Task: estimate the PET-MAD-S 1.6 (machine-learned potential) result for SnAl2 (P-3m1).
Answer: formation energy per atom 0.25 eV atom⁻¹

Task: estimate the DFT-LDA result for Ti2CuIn (I4/mmm) (remark: doubtful: it includes the strain energy of another functional's geometry).
Answer: formation energy per atom -0.16 eV atom⁻¹

Q: What does r²SCAN give for LuInF6 (R-3)?
A: The formation energy per atom is -3.56 eV atom⁻¹.

Task: estimate the GGA-PBEsol result for ordered Co2Hf0.5Zr0.5Si1.5Ge0.5 (Amm2).
Answer: formation energy per atom -0.77 eV atom⁻¹